DFT results

Sc2In2N [R-3m] was studied in r²SCAN, where its critical temperature for superconductivity with Coulomb parameter μ* = 0.10 equals 1.5 K and its critical temperature for superconductivity with Coulomb parameter μ* = 0.16 equals 0.37 K. Within r²SCAN, LaMg5Ag2 [Immm] is found to have a critical temperature for superconductivity with Coulomb parameter μ* = 0.10 of 0.34 K and a critical temperature for superconductivity with Coulomb parameter μ* = 0.16 of 0.00 K. Within r²SCAN, Sc4Ir7Si6 [Im-3m] is found to have a critical temperature for superconductivity with Coulomb parameter μ* = 0.10 of 0.00 K and a critical temperature for superconductivity with Coulomb parameter μ* = 0.16 of 0.00 K. Within PBEsol with spin–orbit coupling, Zr5Sb3As [P6_3/mcm] is found to have a critical temperature for superconductivity with Coulomb parameter μ* = 0.10 of 3.2 K and a critical temperature for superconductivity with Coulomb parameter μ* = 0.16 of 1.2 K. Within PBEsol with spin–orbit coupling, SrPtSi [P2_13] is found to have a critical temperature for superconductivity with Coulomb parameter μ* = 0.10 of 0.00 K and a critical temperature for superconductivity with Coulomb parameter μ* = 0.16 of 0.00 K. Within r²SCAN, LaPd2Al2 [P4/nmm] is found to have a critical temperature for superconductivity with Coulomb parameter μ* = 0.10 of 6.4 K and a critical temperature for superconductivity with Coulomb parameter μ* = 0.16 of 4.2 K. Within r²SCAN, Heusler ScNi2Ga is found to have a critical temperature for superconductivity with Coulomb parameter μ* = 0.10 of 0.98 K and a critical temperature for superconductivity with Coulomb parameter μ* = 0.16 of 0.21 K. Within r²SCAN, LaPd5 [P6/mmm] is found to have a critical temperature for superconductivity with Coulomb parameter μ* = 0.10 of 3.1 K and a critical temperature for superconductivity with Coulomb parameter μ* = 0.16 of 1.6 K.